Simulation summary

Crystal, Symmetry, System, Theory, Result
orthorhombic ZrSc2Pt3Pd3In3, Imm2, +2% biaxial strain in the (100) plane, PET-MAD-S 1.6 (machine-learned potential), atomic volume 18.0 Å³ per atom
monoclinic LaTa2O5N, P21, -, r2SCAN, energy above the hull (EAH) 26 meV per atom; cohesive energy per atom 7.36 eV/atom; D_calc 8.37 g/cm³; formation enthalpy with spin-orbit coupling -3.045 eV/atom